DFT results

Formula, Space group, Functional, Average bond length from Sr to its 5 closest atoms [angstrom]
strontium calcium zinc nitride (SrCa₃Zn₂N₄), "Amm2, No. 38", DFT (PBEsol), 2.557